Crystal & Symmetry & Theory & Result \\
\hline
PtAg2 & P-3m1 & DFT (PBEsol) & unit-cell volume 47.59 Å³; number of atoms in the cell 3 \\
FrAg5Cl6 & C2/m & r²SCAN+rVV10 & unit cell volume 595.4 Å³; number of formula units Z 2; volume per atom 24.81 Å³ \\
CsAuTe & Pmma & DFT (r2SCAN) & volume of the unit cell (6 atoms) 245.9 Å³ \\
Fe3Ni2 & R-3m & PET-OMat-S (machine-learned potential) & cell volume V (hexagonal axes, Z = 3) 171.7 Å³ \\
Sc4AlRu3 & Im-3m & DFT (PBE) & volume of the unit cell (Z = 2) 274.9 Å³; volume per atom 17.18 Å³ \\
Mg2ZnAl & P63/mmc & DFT (r2SCAN) & unit cell volume 151.3 Å³; number of atoms in the cell 8; volume per atom 18.91 Å³ \\
rhombohedral LaCuO3 & - & SevenNet-0 (machine-learned potential) & unit cell volume (hexagonal axes, 30 atoms) 353.2 Å³; volume per atom 11.77 Å³ \\
Sc4InSnN & Cmcm & DFT (r2SCAN) & unit-cell volume (Z = 4) 574.6 Å³; volume per atom 20.52 Å³ \\